Simulation summary

PBEsol predicts that orthorhombic LiSc$_2$In (space group Cmcm) has a wavenumber of the lowest-lying optical phonon at the Brillouin zone centre (negative if imaginary) of 37.51 cm⁻¹.
HSE06 predicts that a film, in (111) orientation, of Fr$_2$PtI$_6$ (≈13-Å-thick layer, indices in the ordered crystal's lattice basis) has a calculated band gap of 1.57 eV.
optB86b-vdW predicts that tetragonal TmBi$_2$O$_4$Cl (space group P4/mmm) (remark: 4f moments left out) has a net magnetic moment μ of 0.00 μB/atom.
r2SCAN gives cubic YCu$_5$ (space group F-43m) a g(E$_F$) of 0.57 per eV per atom.
r²SCAN+rVV10 gives KAuBr2Cl2 (space group C2/c) an effective electron mass at 8° to the [10−1] direction of 2.8 m₀, an effective electron mass at 21° to the [101] direction of 8.6 m₀ and an electron effective mass along the b axis of 9.2 m₀.
r2SCAN gives hexagonal Sc$_6$GaTe$_2$ (space group P-62m) an incompressibility of 74 GPa.
r²SCAN+rVV10 with HSE06 band edges predicts that a zircon-type NbBO$_4$ (110)/orthorhombic TlI (111) heterostructure, fit 3 has a valence band lineup (NbBO$_4$ measured from TlI) of -3.32 eV and a conduction band lineup (NbBO$_4$ measured from TlI) of -1.26 eV.
r²SCAN+rVV10 with HSE06 band edges gives the point defect Cl$_{O}$ in rhombohedral Te$_4$O$_9$ (space group R-3) (at (0.03, 0.18, 0.9), Wyckoff 18f, μ$_i$ from equilibrium with the crystal's decomposition phases) an E$_f$(q = +1, E$_F$ = E$_{VBM}$) of 0.10 eV, an E$_f$(q = 0, E$_F$ = E$_{VBM}$) of 2.79 eV and an E$_f$(q = -1, E$_F$ = E$_{VBM}$) of 5.22 eV.
r2SCAN predicts that Cd3Be2O5 (space group Pca21) has a D$_{calc}$ of 6.81 g/cm3, an energy relative to competing phases of 39 meV/atom, a cohesive energy of the solid of 4.41 eV per atom and a DOS at the Fermi level of 0.01 per eV per atom.
r2SCAN gives Ga13Sn3 (space group Amm2) a g(E$_F$) of 0.39 per eV per atom.
r2SCAN predicts that ScHf3Si4 (space group Pm) has a N_3d(E$_F$) of Sc in states/(eV·Sc atom) of 0.59, a N_5d(E$_F$) of Hf in states/(eV·Hf atom) of 0.62 and a N_3p(E$_F$) of Si in states/(eV·Si atom) of 0.13.
r2SCAN gives LaB6 (space group Pm-3m) a minimum plasma energy over polarizations of 5.54 eV, a second-largest principal plasma energy ħω_p as a fraction of the largest of 1, a solar-weighted absorptance of a planar surface of 45 %, a luminous transmittance in daylight (200 nm film) of 5 %, a Q$_{LSP}$ (−ε′/ε″) at 555 nm of 0.00 and a reflectivity at 555 nm of 24 %.
SevenNet-0 (machine-learned potential) predicts that ThCr2Si2-type SrCo2Si2 (space group I4/mmm) has a wavenumber of the lowest-lying optical phonon at the Brillouin zone centre (negative if imaginary) of 122.2 cm⁻¹.
r²SCAN+U gives Ni2Ge3O8 (space group C2/m) (at 300 K) a phonon frequency below which 50% of the heat is carried of 74 cm⁻¹ and a phonon frequency below which 90% of the heat is carried of 180 cm⁻¹.
r2SCAN gives rhombohedral KScSeS (space group R3m) (600 K) an a-axis lattice thermal conductivity of 2.6 W/(m K), a phonon thermal conductivity along b of 2.6 W/(m K) and a lattice thermal conductivity along the c axis of 1.4 W/(m K).
r²SCAN with HSE06 band edges predicts that the point defect Mg$_{Al}$ in orthorhombic Ca$_2$Al$_2$O$_5$ (space group Fmmm) (on the 8g position, fractional coordinates 0.32, 0, 0) (remark: further charges may be stable) has a full width at half maximum of the emission band at 300 K for electron capture at charge 0 of 0.69 eV.